DFT results

At the r2SCAN+rVV10 shifted to the HSE06 gap level, CsHgNbCl6 [P312] shows a refractive index at 589 nm (E ⊥ c) of 0.14 and a refractive index nc at 589 nm of 1.98.

At the r2SCAN shifted to the HSE06 gap level, Ac₂O₂S [P-3m1] shows a refractive index at 589 nm (E ⊥ c) of 2.15 and a refractive index nc at 589 nm of 2.17.

According to r2SCAN+rVV10 shifted to the HSE06 gap, rubidium potassium silver antimonide (RbK₃Ag₂Sb₂) [Pm] has a real part of the refractive index at 589 nm with the electric field 38° off the a axis of 2.81, an index of refraction along b at a wavelength of 589 nm of 3.61 and a refractive index at 51° from [001] at a wavelength of 589 nm of 3.68.

At the r2SCAN shifted to the HSE06 gap with spin–orbit coupling level, lead actinium bromide (PbAc₂Br₈) [C2/m] shows a refractive index at 42° from [001] at a wavelength of 589 nm of 2.01, a real part of the refractive index at 589 nm with the electric field 40° off the a axis of 2.15 and an index of refraction along b at a wavelength of 589 nm of 2.17.

At the r2SCAN shifted to the HSE06 gap level, Rb₂CuClF₃ [Aea2] shows an index of refraction for a-polarized light (589 nm) of 1.51, an index of refraction along b at a wavelength of 589 nm of 1.51 and a refractive index nc at 589 nm of 1.54.

According to r2SCAN shifted to the HSE06 gap, KOH·H₂O [P2₁/c] has an index of refraction along b at a wavelength of 589 nm of 1.49, a n(589 nm) for E ⊥ bc of 1.50 and a refractive index nc at 589 nm of 1.53.

According to r2SCAN shifted to the HSE06 gap, Ag₃Rh(PO₄)₂ [C2/m] has a refractive index at 22° from [001] at a wavelength of 589 nm of 2.05, an index of refraction along b at a wavelength of 589 nm of 2.09 and a real part of the refractive index at 589 nm with the electric field 25° off the a axis of 2.10.

At the r2SCAN+U shifted to the HSE06 gap level, calcium cobalt oxide (CaCo₂O₄) [Pnma] shows an index of refraction for a-polarized light (589 nm) of 2.41, an index of refraction along b at a wavelength of 589 nm of 2.47 and a refractive index nc at 589 nm of 2.43.

At the r2SCAN shifted to the HSE06 gap level, rubidium cadmium palladium fluoride (Rb₃Cd₂PdF₉) [P-3m1] shows a refractive index at 589 nm (E ⊥ c) of 1.57 and a refractive index nc at 589 nm of 1.56.

At the r2SCAN shifted to the HSE06 gap level, TlSr3RhO6 [R-3c] shows a refractive index at 589 nm (E ⊥ c) of 2.23 and a refractive index nc at 589 nm of 2.78.

At the r2SCAN+rVV10 shifted to the HSE06 gap level, sodium lithium vanadium selenide (NaLi₂VSe₄) [I-42m] shows a refractive index at 589 nm (E ⊥ c) of 3.15 and a refractive index nc at 589 nm of 3.33.

According to r2SCAN+U shifted to the HSE06 gap, hematite (diiron trioxide) has a refractive index at 589 nm (E ⊥ c) of 2.56 and a refractive index nc at 589 nm of 2.40. When Fe2O3 (R-3c) is measured, the refractive index is 2.988 (hematite, in the basal plane) and the refractive index is 2.94 (hematite, at 589 nm, along c).

According to r2SCAN shifted to the HSE06 gap, zinc hafnium nitride (ZnHfN₂) [P3m1] has a refractive index at 589 nm (E ⊥ c) of 2.79 and a refractive index nc at 589 nm of 2.61.

At the r2SCAN+rVV10 shifted to the HSE06 gap level, ReClF3 [P-1] shows a n(589 nm) at 29° from the b axis of 1.90, a real part of the refractive index at 589 nm with the electric field 41° off the a axis of 2.19 and a real part of the refractive index at 589 nm with the electric field 49° off the a axis of 2.52.

At the r2SCAN shifted to the HSE06 gap level, KHf2N3 [Cmcm] shows an index of refraction for a-polarized light (589 nm) of 2.57, an index of refraction along b at a wavelength of 589 nm of 2.50 and a refractive index nc at 589 nm of 2.85.

According to r2SCAN shifted to the HSE06 gap, SnGeSi2 [I-42d] has a refractive index at 589 nm (E ⊥ c) of 4.63 and a refractive index nc at 589 nm of 4.62.

At the r2SCAN+rVV10 shifted to the HSE06 gap level, UO(P2O7) [C2/m] shows a principal refractive index at 589 nm (axis nearly normal to the ab plane) of 1.82, a real part of the refractive index at 589 nm with the electric field 3° off the a axis of 1.92 and an index of refraction along b at a wavelength of 589 nm of 1.97.

At the r2SCAN+rVV10 shifted to the HSE06 gap level, Ag2AlAsSe4 [I-4] shows a refractive index at 589 nm (E ⊥ c) of 4.06 and a refractive index nc at 589 nm of 3.70.

According to r2SCAN+rVV10 shifted to the HSE06 gap, PbInBr3 [P21/m] has a refractive index at 31° from [001] at a wavelength of 589 nm of 2.39, a real part of the refractive index at 589 nm with the electric field 37° off the a axis of 2.46 and an index of refraction along b at a wavelength of 589 nm of 2.50.

According to r2SCAN shifted to the HSE06 gap, Li₂MgN₂H₂ [Pbcn] has an index of refraction for a-polarized light (589 nm) of 1.85, an index of refraction along b at a wavelength of 589 nm of 1.79 and a refractive index nc at 589 nm of 1.87.

According to r2SCAN+rVV10 shifted to the HSE06 gap, barium lead sulfide (Ba₄PbS₅) [I4] has a refractive index at 589 nm (E ⊥ c) of 2.40 and a refractive index nc at 589 nm of 2.43.

At the r2SCAN+U shifted to the HSE06 gap level, BaLa2Cr2O7 [I4/mmm] shows a refractive index at 589 nm (E ⊥ c) of 2.17 and a refractive index nc at 589 nm of 2.23.

At the r2SCAN shifted to the HSE06 gap level, CaBi2O6 [P-31m] shows a refractive index at 589 nm (E ⊥ c) of 2.17 and a refractive index nc at 589 nm of 2.08.

At the r2SCAN+rVV10 shifted to the HSE06 gap level, thallium rhodium chloride (TlRhCl₆) [C2] shows a refractive index at 589 nm normal to the ab plane of 2.14, an index of refraction along b at a wavelength of 589 nm of 2.36 and an index of refraction for a-polarized light (589 nm) of 2.37.